First-principles data

compound; symmetry; case; functional; remark; result
ordered Al2Se0.5S2.5; Cm; -; PBEsol+D3; doubtful: it includes the strain energy of another functional's geometry; ΔHf -1.14 eV/atom
La10Ge4N3; I4/mmm; -; r2SCAN; -; "single-crystal elastic constant C11 137 GPa; single-crystal elastic constant C12 31.5 GPa; single-crystal elastic constant C13 39.0 GPa; single-crystal elastic constant C33 130 GPa; single-crystal elastic constant C44 26.1 GPa; single-crystal elastic constant C66 34.1 GPa"
InGa2As3; C2221; -; HSE06; -; theoretical electronic band gap 0.91 eV
Hg2ZnS3 (110) surface; Cmc21; outermost layer S, subsurface HgZnS, from the bulk band edges; r2SCAN; -; surface ionization potential 5.80 eV
RhPd3Cu4; I4/mmm; -; LDA; -; density of states within about 0.2 eV of the Fermi energy 1.519 states/eV per atom
YFe6Al6; Immm; -; r2SCAN; -; "maximum ρλ over the transport axes 30.6 ×10⁻¹⁶ Ω m²; transport spin polarization 51 %"
Zr3Pd4Sb4; I-42m; -; r2SCAN; signs depend on the cell's orientation; "clamped-ion electro-optic coefficient r41 1.56 pm/V; clamped-ion electro-optic coefficient r63 1.54 pm/V"
TlC6OF5; P-1; -; r²SCAN+rVV10; without LO-TO splitting; highest optical phonon frequency at Γ 1668 cm^-1
C10H12As2O8S2; P-1; -; HSE06+D3(BJ); doubtful: the cell isn't fully relaxed; CBM effective mass 1.39 m_0
HfTaO3N; P21; at 600 K; r2SCAN; -; "median free path of the heat carriers 22 nm; median velocity of the phonons responsible for heat conduction 3.0 km s⁻¹; median phonon lifetime (heat-carrying modes) 6.3 ps"
TiRhIrGa; F-43m; -; r2SCAN; -; "magnetic moment at the Ti site 0.14 μB; magnetic moment at the Rh site 0.49 μB; magnetic moment at the Ir site 0.24 μB"
TlCd2PaO6; R3; -; r2SCAN; -; "Pa 6d orbital occupancy per atom 1.7; centroid of the occupied Pa 6d PDOS (E_VBM = 0) -3.16 eV; Pa 5f orbital occupancy per atom 1.5; centroid of the occupied Pa 5f PDOS (E_VBM = 0) -1.67 eV; O 2p orbital occupancy per atom 4.9; centroid of the occupied O 2p PDOS (E_VBM = 0) -1.93 eV"
NaAuSe2; P21/c; -; r2SCAN; -; "convex hull distance ΔE_hull 0.0 meV/atom; E_coh 3.00 eV/atom; volumetric mass density 6.46 g cm⁻³; DFT+SOC formation energy -0.619 eV/atom"
Ca2BiPtO6; P21/c; -; r2SCAN; -; "relative change in magnetic moment per unit volumetric strain, (dM/M)/(dV/V) 0.18; B 140 GPa"
CaFe2HfO6; R3; -; PBEsol; not the ground state; theoretical electronic band gap 0.00 eV
Cr4AgZnTe2Se6; R3m; -; PET-OMat-S (machine-learned potential); -; V/N 22.8 Å³/atom